First-principles data

Ca2Ag2Au (#12); DFT-r2SCAN; reflectance at a wavelength of 450 nm: 60 %; reflectance at a wavelength of 550 nm: 62 %; reflectance at a wavelength of 633 nm: 60 %; reflectance at a wavelength of 650 nm: 60 %
Sn4BiSb5 (#139); r2SCAN+rVV10; reflectance at a wavelength of 450 nm: 88 %; reflectance at a wavelength of 550 nm: 86 %; reflectance at a wavelength of 633 nm: 86 %; reflectance at a wavelength of 650 nm: 86 %